DFT results

Q: What does r2SCAN+rVV10 shifted to the HSE06 gap give for Cs4LaPm3Se8 [R-3m]?
A: The refractive index in the long-wavelength limit is 2.28, the ε_inf is 5.19, the refractive index n (λ = 589 nm) is 2.44, the birefringence in the long-wavelength limit is 0.089, the birefringence value (Δn) at λ = 589 nm is 0.126 and the direct absorption edge (α = 1 μm⁻¹) is 3.06 eV.

Task: estimate the r²SCAN result for Ti5Sn3As [P63/mcm].
Answer: density of states at the Fermi energy including spin-orbit interaction 0.51 per eV per atom

Task: estimate the r2SCAN+rVV10 result for WOTe7Cl5 [Pcca].
Answer: W 5d electron count per atom (filled states) 3.6, occupied W 5d band center relative to the valence band maximum -4.77 eV, O 2p electron count per atom (filled states) 4.7, occupied O 2p band center relative to the valence band maximum -5.58 eV, Te 5s electron count per atom (filled states) 1.9 and occupied Te 5s band center relative to the valence band maximum -11.38 eV

Q: What does r²SCAN give for Hf3Ni4Bi2Sb2 [I-42m] (absolute temperature 600 K)?
A: The κ_lat is 3.8 W/m·K, the lattice thermal conductivity without isotope scattering is 3.8 W/m·K, the κ_L at 100 nm grain size is 2.4 W/m·K, the thermal diffusivity of the lattice is 1.9 mm²/s, the volumetric specific heat at constant volume is 2.00 MJ/(m³ K) and the heat-capacity-weighted anharmonic phonon linewidth as a percentage of frequency is 1.6.

Task: estimate the r²SCAN result for Bi2OS2 [Cmc2_1].
Answer: heat capacity per unit mass at constant volume and 298 K 0.231 J/g·K

Task: estimate the r2SCAN+U result for MnAlF5 [Cmcm].
Answer: Mn 3d electron count per atom (filled states) 5.1, occupied Mn 3d band center relative to the valence band maximum -1.64 eV, Al 3p electron count per atom (filled states) 0.5, occupied Al 3p band center relative to the valence band maximum -5.74 eV, F 2p electron count per atom (filled states) 5.7 and occupied F 2p band center relative to the valence band maximum -4.32 eV

Task: estimate the r2SCAN + SOC result for Ag2HgGeS4 [I-42m] (remark: The undoped crystal's own electrons and holes change the coefficient by 10 μV/K or more up to 10¹⁸ per cm³ at 600 K and up to 10¹⁹ at 900 K, and the second set's often at heavier doping and lower temperature too. Those values, of which some even have their sign reversed, hang on the gap, and on giving electrons and holes the same relaxation time. r2SCAN usually makes a gap too narrow. HSE06 gives these bands a gap of 1.22 eV).
Answer: S (undoped, τ ∝ 1/DOS, 300 K) -867 μV K⁻¹, S (undoped, τ ∝ 1/DOS, 600 K) -406 μV K⁻¹ and S (undoped, τ ∝ 1/DOS, 900 K) -252 μV K⁻¹

Task: estimate the PET-OMat-S (machine-learned potential) result for Hg7S4Te3 [R3m].
Answer: minimum optical phonon frequency ω_min at the Γ point (imaginary modes negative) 14.26 1/cm

Q: What does r²SCAN give for Ba5Mg [P4/mmm]?
A: The density of electronic states at ε_F is 0.82 per eV per atom.

Task: estimate the r²SCAN result for ErNi4As2(201) surface [P4_2/mnm] (treated as non-magnetic).
Answer: E_surf 1.53 J m⁻²

Q: What does r2SCAN+rVV10 give for amorphous 57.1ZrO2–28.6HfO2–14.3Y2O3 (mol%) (remark: a learned potential made the glass)?
A: The harmonic lattice specific heat C_V at 500 K is 0.453 J/g·K and the harmonic lattice specific heat C_V at 600 K is 0.467 J/g·K.

Q: What does r²SCAN give for Sr2Ag3In2 [Cmcm]?
A: The absorption cross section per unit volume of a small sphere in water from 400 to 700 nm is 20 μm²/μm³ and the absorption cross section per unit volume of a small sphere in water from 700 to 1350 nm is 6.9 μm²/μm³.

Q: What does r2SCAN+rVV10 give for Au2SiS3 [Cmc2_1] (remark: has imaginary modes)?
A: The phonon ω_min (imaginary modes negative) is -22 1/cm, the highest phonon frequency ω_max is 559 1/cm and the highest LO phonon frequency at Γ is 559 1/cm.

Task: estimate the r²SCAN result for PrNi4Ga [Cmmm].
Answer: density 8.55 g cm⁻³, energy above the convex hull of competing phases -37 meV atom⁻¹ and DOS at E_F 0.41 per eV per atom

Task: estimate the r²SCAN result for LaPdZn2In [Imm2].
Answer: absorption cross section per unit volume of a small sphere in water from 400 to 700 nm 22 μm²/μm³ and absorption cross section per unit volume of a small sphere in water from 700 to 1350 nm 5.4 μm²/μm³

Q: What does HSE give for Mg3Hg3Se4Te2 [P3m1] (P = 2 GPa)?
A: The computed lowest direct bandgap is 0.425 eV.

Task: estimate the r2SCAN+rVV10 with HSE06 band edges result for a tetragonal SnO(001)/rock-salt MgO(100) junction.
Answer: valence band offset ΔE_v (positive if lower in the substrate) 1.91 eV and conduction band offset ΔE_c (positive if lower in the substrate) -4.54 eV

Q: What does r²SCAN give for Hf3Ti2Zn3 [Immm]?
A: The density of electronic states at ε_F is 0.51 per eV per atom.

Q: What does GGA-PBEsol give for Zr3CuAl3Si2 [P-62m]?
A: The enthalpy of formation is -0.68 eV/atom.

Task: estimate the HSE result for SrAuCuGe2 [I-4m2].
Answer: density of states within about 0.2 eV of the Fermi energy 0.266 states/eV per atom

Task: estimate the r²SCAN result for ScMg2Au8 [C2/m].
Answer: ħω_p 4.99 eV, √⟨v_F²⟩ 7.81 ×10⁵ m/s, ρ·λ 16.2 ×10⁻¹⁶ Ω m², minimum unscreened plasma frequency 4.81 eV, largest intraband plasma frequency 5.12 eV and ρ_0λ along the best axis 15.5 ×10⁻¹⁶ Ω m²

Q: What does r2SCAN+rVV10 with HSE06 band edges give for the Sn(100)/Ga2O3(010) (β-gallia structure) interface?
A: The n-type Schottky barrier is 0.91 eV.

Q: What does GGA-PBEsol give for Mg3TiRh4 [P4/mmm] (uniaxially strained by +2.4% along [001]) (remark: doubtful)?
A: The E_strained − E_unstrained is 2.904 meV atom⁻¹.

Q: What does r2SCAN+rVV10 shifted to the HSE06 gap give for Na3TeCl7 [Cm]?
A: The refractive index (589 nm, 25° from c) is 1.94, the refractive index at 589 nm for light polarized at 14° to a is 1.96 and the refractive index along the b axis at 589 nm is 2.01.

Task: estimate the r2SCAN+U+rVV10 result for Tl2CrCl5 [P4/mmm].
Answer: electric field gradient V_zz at Tl 4.80 ×10²¹ V/m², asymmetry parameter of the electric field gradient at Tl 0.89, electric field gradient V_zz at Cr 5.80 ×10²¹ V/m², asymmetry parameter of the electric field gradient at Cr 0.00, absolute value of the nuclear quadrupole coupling constant of chromium 21.0 MHz and Cr NQR frequency ν_NQR (highest line) 10.5 MHz

Task: estimate the r²SCAN result for SiO2/Si(001):In_Si, interface site, rough model (areal density 1.69 × 10¹⁴ cm⁻²) (remark: an idealized interface; this method failed its lab check).
Answer: E_seg (from bulk Si) -0.42 eV

Task: estimate the r2SCAN+rVV10 result for Ba2PdBi2 [C2/m].
Answer: Bi 6p electron count per atom (filled states) 4.2 and DOS-weighted average of E − E_F over occupied Bi 6p states -2.30 eV

Task: estimate the r2SCAN+U result for MgCoF6 [P-31c].
Answer: Curie-Weiss temperature θ_CW -13 K

Task: estimate the GGA-PBEsol result for Ni substituting for Al (site 1 of 2) in SrAl4O7 [C2/c] (1 in 8).
Answer: ΔE_sub 6.82 eV

Q: What does r²SCAN give for TiPt6Pd [P4/mmm] (-1% biaxial strain in the (001) plane)?
A: The density of states within about 0.2 eV of the Fermi energy is 0.848 states/eV per atom, the E_strained − E_unstrained is 2.742 meV atom⁻¹ and the mean in-plane stress (negative in compression) is -3.069 GPa.

Task: estimate the r²SCAN result for C14 LuMg2.
Answer: rigidity modulus 29.6 GPa, Young's modulus of elasticity 73.6 GPa, Poisson's ratio (μ) 0.24, density 5.01 g cm⁻³, K 47.5 GPa and universal elastic anisotropy index 0.07

Task: estimate the r2SCAN+U result for SrZnV(PO4)2(001) surface [P-1].
Answer: E_surf 0.78 J m⁻²